* RuRhCoAl (space group P3m1): PET-OMat-S (machine-learned potential) compression modulus 192 GPa